ZnGa3As4 [I-42m, tetragonal]; DFT (r2SCAN); unit cell volume (16 atoms): 361.1 Å³; volume per atom: 22.57 Å³
Al2WO6 [P42/mnm, tetragonal]; r2SCAN+U; unit cell volume (18 atoms): 173.2 Å³
ordered Hf0.5Zr0.25Ti0.25O2 [Imm2, orthorhombic]; DFT (r2SCAN); unit cell volume: 288.7 Å³; number of atoms in the cell: 24
Hf2Zr2CrFeAl6 [P-3m1, trigonal]; DFT (r2SCAN); unit cell volume: 205.0 Å³; number of formula units Z: 1
Sb3S4 [P63/m]; DFT (PBE); unit cell volume (14 atoms): 359.5 Å³
Al5AsTe4 [Immm, orthorhombic]; hybrid DFT (HSE06); unit cell volume (Z = 2): 462.9 Å³
NbPdGe [P4/nmm, tetragonal]; PET-MAD-S 1.6 (machine-learned potential); unit cell volume (6 atoms): 99.89 Å³
MnRu2Li [Fm-3m, cubic]; DFT (r2SCAN) (remark: not the ground state; doubtful); unit cell volume (16 atoms): 204.0 Å³